Simulation summary

We ran OFR2 on Fe3Pt2Ni in P3m1 (remark: another spin order may be lower) and found that its net magnetic moment is 9.71 μB per formula unit.
When FeNi2TeO6 in R3 is calculated with DFT (r2SCAN) (remark: another spin order may be lower), the net magnetic moment is 4.07 μB per formula unit.
When Ca2CuAlSi2 in P-6m2 is calculated with DFT (r2SCAN), the net magnetic moment is 0.00 μB per formula unit.
When NiCu in P-6m2 is calculated with PW91 (remark: doubtful), the net magnetic moment is 0.15 μB per formula unit.